Computed values

DFT-PBEsol run on BaCoN in Cmcm, #63 finished: cell volume V (12 atoms) = 241.2 Å³, volume per atom = 20.10 Å³
DFT-r2SCAN run on C14 Laves phase ScTc2 finished: unit-cell volume (Z = 4) = 201.2 Å³
DFT-r2SCAN run on Hg2AuPO4 in Pbam, #55 finished: conventional cell volume (32 atoms) = 504.0 Å³
DFT-PBEsol run on NaSb in P4/mmm, #123 finished: volume of the conventional unit cell = 50.19 Å³, number of formula units Z = 1
DFT-PBEsol run on Sc3PSe2 in C2/c, #15 finished: unit cell volume = 460.8 Å³, number of atoms in the cell = 24
HSE06+D3 run on LaB4 in P4/mbm, #127 finished: cell volume V = 215.0 Å³, number of atoms in the cell = 20
DFT-PBE run on ordered NbSe0.5S0.5 in P-6m2, #187 finished: cell volume (4 atoms) = 67.05 Å³
r2SCAN+U run on La4Ti2ReO12 in R-3, #148 finished: unit cell volume (hexagonal axes) = 714.8 Å³, number of atoms in the cell = 57
MACE-MPA-0 (machine-learned potential) run on SnSi3Ge4 in Amm2 finished: unit cell volume = 303.8 Å³, number of atoms in the cell = 16, volume per atom = 18.99 Å³
DFT-HSE06 run on NbMoB2 in Amm2, #38 finished: volume of the unit cell = 85.41 Å³, number of atoms in the cell = 8
DFT-r2SCAN run on LuAg(SO4)2 in P21/m finished: unit-cell volume (24 atoms) = 315.1 Å³, volume per atom = 13.13 Å³
SevenNet-l3i5 (machine-learned potential) run on BaCoNiAs2 in I-4m2, #119 finished: unit cell volume = 203.4 Å³, number of atoms in the cell = 10
DFT-r2SCAN run on RbZnInBr6 in P312 finished: unit-cell volume = 316.1 Å³, number of atoms in the cell = 9, volume per atom = 35.12 Å³
DFT-PBEsol run on Mg3ZnSe2Te2 in R3m, #160 finished: cell volume V (hexagonal axes) = 679.8 Å³, number of formula units Z = 3
GFN1-xTB (tight binding) run on InAlPAs in R3m, #160 finished: unit-cell volume (hexagonal axes) = 284.1 Å³, number of formula units Z = 3
rigid-ion Morse (force field) run on Sr4SiGeO8 in F222, #22 finished: volume of the unit cell = 904.7 Å³, number of formula units Z = 4
SevenNet-l3i5 (machine-learned potential) run on Ti2WCo6Ni3 in R3m, #160 finished: volume of the conventional unit cell (hexagonal axes) = 420.0 Å³, number of atoms in the cell = 36
SevenNet-l3i5 (machine-learned potential) run on cubic TaC finished: unit cell volume = 90.00 Å³, number of atoms in the cell = 8
DFT (LDA) run on Ta5MoC6 in C2/m, #12 finished: cell volume (Z = 2) = 256.1 Å³
DFT-PBEsol run on Cd2Zn4Se4STe in P1, #1 finished: volume of the unit cell (Z = 1) = 293.6 Å³
SevenNet-0 (machine-learned potential) run on PtNiGeSi in Pmn21, #31 finished: conventional cell volume (8 atoms) = 116.1 Å³
r2SCAN+rVV10 run on Ba2H2O in Pnma, #62 finished: volume of the unit cell = 415.6 Å³, number of atoms in the cell = 20
MACE-MPA-0 (machine-learned potential) run on SnPtNi6 in P4/mmm, #123 finished: unit-cell volume (16 atoms) = 201.0 Å³, volume per atom = 12.56 Å³
r2SCAN+rVV10 run on Ru3Ni2Al5 in P2/m, #10 finished: conventional cell volume (Z = 1) = 126.2 Å³